Computed values

cyanuric chloride (space group C2/c) was studied in r²SCAN+rVV10, where its elastic constant (C46) equals 0.0 GPa.
EuCd2Sb2 (space group P-3m1) was studied in r²SCAN+rVV10, where its bulk over shear modulus equals 2.14, its longitudinal sound speed equals 3.25 km/s, its transverse sound speed equals 1.75 km/s, its mean sound speed equals 1.95 km/s, its Debye temperature equals 188 K and its minimum lattice thermal conductivity equals 0.39 W/(m K).
Within r2SCAN, FeCoAlGe (space group F-43m) is found to have a magnetic moment of 0.0 μB per atom.
Ba2YZrO6 (space group C2/m) was studied in r2SCAN, where its volume equals 16 Å³ per atom.
Within r2SCAN, Zn2Ta2O7 (space group C2/c) is found to have a cohesive energy with spin-orbit coupling of 5.95 eV/atom.
MnCuP4 (space group P2/m) was studied in r2SCAN, where its lowest optical phonon at the zone centre (negative if imaginary) equals 172.1 cm⁻¹.
BaAu2In5 (space group C2/m) was studied in r2SCAN (remark: metallic, and in good metals electrons carry most of the heat), where its bulk over shear modulus equals 2.67, its longitudinal sound speed equals 3.04 km/s, its transverse sound speed equals 1.52 km/s, its mean sound speed equals 1.70 km/s, its Debye temperature equals 172 K and its minimum lattice thermal conductivity equals 0.39 W/(m K).
ScPdAl (space group P-62m) was studied in r2SCAN, where its nearest neighbours (Pd–Al) equals 2.56 Å and its nearest neighbours (Sc–Pd) equals 2.80 Å.